Calculated properties

According to r2SCAN+U, LaCrWO6 [P-31c, #163] has an average atomic basin volume of lanthanum from Bader analysis of 19.1 Å^3, an average atomic basin volume of chromium from Bader analysis of 7.7 Å^3, an average atomic basin volume of tungsten from Bader analysis of 8.5 Å^3 and an average atomic basin volume of oxygen from Bader analysis of 14.0 Å^3.
According to DFT-r2SCAN, Sr2AgGa5 [Cmcm, #63] has an average atomic basin volume of strontium from Bader analysis of 19.3 Å^3, an average atomic basin volume of silver from Bader analysis of 29.3 Å^3 and an average atomic basin volume of gallium from Bader analysis of 22.2 Å^3.
At the DFT-r2SCAN level, Sr2BiAlO6 [Fm-3m, #225] shows an average atomic basin volume of strontium from Bader analysis of 16.0 Å^3, an average atomic basin volume of bismuth from Bader analysis of 11.3 Å^3, an average atomic basin volume of aluminum from Bader analysis of 3.2 Å^3 and an average atomic basin volume of oxygen from Bader analysis of 13.2 Å^3.
According to r2SCAN+rVV10, TaMoS4 [Cmm2, #35] has an average atomic basin volume of tantalum from Bader analysis of 12.1 Å^3, an average atomic basin volume of molybdenum from Bader analysis of 12.9 Å^3 and an average atomic basin volume of sulfur from Bader analysis of 22.2 Å^3.
At the r2SCAN+rVV10 level, ordered Cs0.25K0.75ZnCl3 [R32, #155] shows an average atomic basin volume of cesium from Bader analysis of 40.6 Å^3, an average atomic basin volume of potassium from Bader analysis of 21.0 Å^3, an average atomic basin volume of zinc from Bader analysis of 15.7 Å^3 and an average atomic basin volume of chlorine from Bader analysis of 38.0 Å^3.
According to DFT-r2SCAN, Ti6Co5Cu [Immm, #71] has an average atomic basin volume of titanium from Bader analysis of 10.1 Å^3, an average atomic basin volume of cobalt from Bader analysis of 17.1 Å^3 and an average atomic basin volume of copper from Bader analysis of 16.3 Å^3.
At the r2SCAN+rVV10 level, C6H15ClN4O2 [P1] shows an average atomic basin volume of carbon from Bader analysis of 6.5 Å^3, an average atomic basin volume of hydrogen from Bader analysis of 4.4 Å^3, an average atomic basin volume of oxygen from Bader analysis of 16.1 Å^3, an average atomic basin volume of nitrogen from Bader analysis of 14.8 Å^3 and an average atomic basin volume of chlorine from Bader analysis of 35.6 Å^3.
According to DFT-r2SCAN, cattierite (cobalt disulfide) has an average atomic basin volume of cobalt from Bader analysis of 9.8 Å^3 and an average atomic basin volume of sulfur from Bader analysis of 16.2 Å^3.
According to DFT-r2SCAN, La3AuSi3 [Imm2, #44] has an average atomic basin volume of lanthanum from Bader analysis of 24.5 Å^3, an average atomic basin volume of gold from Bader analysis of 27.1 Å^3 and an average atomic basin volume of silicon from Bader analysis of 24.9 Å^3.
At the DFT-r2SCAN level, YIrGa3 [P21/m] shows an average atomic basin volume of yttrium from Bader analysis of 16.3 Å^3, an average atomic basin volume of iridium from Bader analysis of 22.8 Å^3 and an average atomic basin volume of gallium from Bader analysis of 17.5 Å^3.
According to r2SCAN+rVV10, RaSnF4 [P4/nmm, #129] has an average atomic basin volume of radium from Bader analysis of 26.0 Å^3, an average atomic basin volume of tin from Bader analysis of 22.6 Å^3 and an average atomic basin volume of fluorine from Bader analysis of 14.1 Å^3.
At the r2SCAN+rVV10 level, C13H21Cl2FN2Pd [P-1, #2] shows an average atomic basin volume of nitrogen from Bader analysis of 8.1 Å^3, an average atomic basin volume of hydrogen from Bader analysis of 6.3 Å^3, an average atomic basin volume of palladium from Bader analysis of 20.2 Å^3, an average atomic basin volume of carbon from Bader analysis of 9.6 Å^3, an average atomic basin volume of chlorine from Bader analysis of 29.5 Å^3 and an average atomic basin volume of fluorine from Bader analysis of 16.8 Å^3.
At the DFT-r2SCAN level, Cu2InSn [Amm2, #38] shows an average atomic basin volume of copper from Bader analysis of 14.8 Å^3, an average atomic basin volume of indium from Bader analysis of 19.7 Å^3 and an average atomic basin volume of tin from Bader analysis of 21.8 Å^3.
According to r2SCAN+rVV10, BaLaAuSe2S [Cmcm, #63] has an average atomic basin volume of barium from Bader analysis of 26.6 Å^3, an average atomic basin volume of lanthanum from Bader analysis of 20.8 Å^3, an average atomic basin volume of gold from Bader analysis of 23.8 Å^3, an average atomic basin volume of selenium from Bader analysis of 32.7 Å^3 and an average atomic basin volume of sulfur from Bader analysis of 25.6 Å^3.
At the DFT-r2SCAN level, ZrTa3Fe8 [R3m] shows an average atomic basin volume of zirconium from Bader analysis of 13.2 Å^3, an average atomic basin volume of tantalum from Bader analysis of 15.8 Å^3 and an average atomic basin volume of iron from Bader analysis of 13.1 Å^3.
At the DFT-r2SCAN level, PaRhIn5 [P4/mmm] shows an average atomic basin volume of protactinium from Bader analysis of 23.7 Å^3, an average atomic basin volume of rhodium from Bader analysis of 21.4 Å^3 and an average atomic basin volume of indium from Bader analysis of 23.3 Å^3.
At the DFT-r2SCAN level, LaMg6Cu2 [P4/mmm, #123] shows an average atomic basin volume of lanthanum from Bader analysis of 25.1 Å^3, an average atomic basin volume of magnesium from Bader analysis of 16.8 Å^3 and an average atomic basin volume of copper from Bader analysis of 35.0 Å^3.
According to DFT-r2SCAN, La15FeGe9 [P63mc, #186] has an average atomic basin volume of lanthanum from Bader analysis of 26.9 Å^3, an average atomic basin volume of iron from Bader analysis of 20.2 Å^3 and an average atomic basin volume of germanium from Bader analysis of 35.7 Å^3.
At the DFT-r2SCAN level, Mn2Rh4Ir3 [C2/m, #12] shows an average atomic basin volume of manganese from Bader analysis of 9.5 Å^3, an average atomic basin volume of rhodium from Bader analysis of 14.2 Å^3 and an average atomic basin volume of iridium from Bader analysis of 16.1 Å^3.
At the r2SCAN+U level, Cr2(PO4)I [P21/c, #14] shows an average atomic basin volume of chromium from Bader analysis of 12.5 Å^3, an average atomic basin volume of phosphorus from Bader analysis of 2.7 Å^3, an average atomic basin volume of oxygen from Bader analysis of 13.9 Å^3 and an average atomic basin volume of iodine from Bader analysis of 40.2 Å^3.
At the r2SCAN+rVV10 level, C4H11N2O6P [P21, #4] shows an average atomic basin volume of carbon from Bader analysis of 6.6 Å^3, an average atomic basin volume of hydrogen from Bader analysis of 4.2 Å^3, an average atomic basin volume of phosphorus from Bader analysis of 3.8 Å^3, an average atomic basin volume of oxygen from Bader analysis of 18.1 Å^3 and an average atomic basin volume of nitrogen from Bader analysis of 13.8 Å^3.
According to DFT-r2SCAN, YBiO4 [P21/c, #14] has an average atomic basin volume of yttrium from Bader analysis of 12.4 Å^3, an average atomic basin volume of bismuth from Bader analysis of 12.8 Å^3 and an average atomic basin volume of oxygen from Bader analysis of 13.8 Å^3.
According to DFT-r2SCAN, Ba8Ag2In [C2/m, #12] has an average atomic basin volume of barium from Bader analysis of 42.0 Å^3, an average atomic basin volume of silver from Bader analysis of 52.3 Å^3 and an average atomic basin volume of indium from Bader analysis of 72.4 Å^3.
At the DFT-r2SCAN level, ordered Ta0.5Nb1.5InC [P3m1, #156] shows an average atomic basin volume of tantalum from Bader analysis of 14.6 Å^3, an average atomic basin volume of niobium from Bader analysis of 14.4 Å^3, an average atomic basin volume of indium from Bader analysis of 22.8 Å^3 and an average atomic basin volume of carbon from Bader analysis of 11.3 Å^3.